vdW-DF2 predicts that GeHf3Si2Ti3 (space group P-62m, hexagonal) has an average DOS within approximately ±0.2 eV of the Fermi level of 0.595 states/eV per atom. LDA predicts that K2VBr3F (space group Immm) (on the lattice of K2VCl3F) has an average DOS within approximately ±0.2 eV of the Fermi level of 0.277 states/eV per atom, a near-EF spin polarization of 100 % and a largest on-site spin moment of 2.969 μ_B. HSE06 gives Hf2PSe (space group R3m, rhombohedral) an average DOS within approximately ±0.2 eV of the Fermi level of 0.481 states/eV per atom and a mean Fermi speed of 5.730 10⁵ m/s. PBEsol predicts that Al3AuTi4 (space group P4/mmm, tetragonal) (lattice fixed to that of Ti4AuIn3) has an average DOS within approximately ±0.2 eV of the Fermi level of 1.049 states/eV per atom. WC predicts that Pt2Cu3Ga2 (space group R3m) (-1.5% uniaxial strain along [0001]) has an average DOS within approximately ±0.2 eV of the Fermi level of 0.397 states/eV per atom. LDA predicts that MgYPt2 (space group Fm-3m) has an average DOS within approximately ±0.2 eV of the Fermi level of 0.477 states/eV per atom and a mean Fermi speed of 7.555 10⁵ m/s. HSE06 predicts that CoIn2 (space group I4/mcm, tetragonal) (remark: doubtful) has an average DOS within approximately ±0.2 eV of the Fermi level of 0.439 states/eV per atom, a VRH shear modulus G of 48.01 GPa, an E_Hill of 124.7 GPa, an elastic tensor component C11 of 164.7 GPa, an elastic tensor component C12 of 67.89 GPa and an elastic tensor component C13 of 56.86 GPa. AM05 predicts that Mn2CoGa (space group F-43m) (+3.6% biaxial strain in the (001) plane, other dimensions held) has an average DOS within approximately ±0.2 eV of the Fermi level of 0.906 states/eV per atom, a mean Fermi speed of 2.488 10⁵ m/s, a near-EF spin polarization of -34.91 % and a largest on-site spin moment of 3.266 μ_B. BLYP gives a (10-10) surface slab of FeHf2Mn3 (~12 Å thick, indexed on the ordered crystal's axes, outermost Mn replaced by Co) an average DOS within approximately ±0.2 eV of the Fermi level of 1.239 states/eV per atom, a near-EF spin polarization of -5.30 % and a largest on-site spin moment of 1.653 μ_B. r2SCAN+rVV10 gives NbTe6W2 (space group Cm, monoclinic) an average DOS within approximately ±0.2 eV of the Fermi level of 0.453 states/eV per atom. PBEsol gives B2Nb3 (space group P4/mbm, tetragonal) (under uniaxial strain of +3% in the [110] direction, other dimensions fixed) an average DOS within approximately ±0.2 eV of the Fermi level of 0.271 states/eV per atom, a strain energy Es of 14.99 meV/atom and a uniaxial stress (+ tensile, − compressive) of 13.22 GPa. LDA predicts that Mo3Pt (space group Pm-3n, cubic) (lattice fixed to that of Nb3Pt) (remark: doubtful: the average over energy may be far from the value at the Fermi level itself, and can even change the other way) has an average DOS within approximately ±0.2 eV of the Fermi level of 1.173 states/eV per atom. WC predicts that Au3Cu2 (space group R-3m, rhombohedral) has an average DOS within approximately ±0.2 eV of the Fermi level of 0.308 states/eV per atom. r2SCAN+D3(BJ) gives a 2D sheet of Mo2ReS4Se2 (space group Cm, monoclinic) (2 layers thick) an average DOS within approximately ±0.2 eV of the Fermi level of 0.559 states/eV per atom. OFR2 predicts that MnPd (space group P4/mmm, tetragonal) (under an applied pressure of 6 GPa) (remark: not the ground state) has an average DOS within approximately ±0.2 eV of the Fermi level of 0.356 states/eV per atom, a mean Fermi speed of 6.832 10⁵ m/s, a near-EF spin polarization of -28.53 % and a largest on-site spin moment of 3.959 μ_B. As measured, MnPd (CuAuI type, P4/mmm) at ambient pressure has an ordered moment of 4.4 μB (for Mn, 298 K, neutron diffraction). OFR2 predicts that KO2Tm (space group R-3m, rhombohedral) has an average DOS within approximately ±0.2 eV of the Fermi level of 1.682 states/eV per atom, a mean Fermi speed of 0.325 10⁵ m/s, a near-EF spin polarization of -100 % and a largest on-site spin moment of 1.804 μ_B.